Simulation summary

1. Ru2Al9 in P21/c: PBE cell volume V (22 atoms) 363.0 Å³, volume per atom 16.50 Å³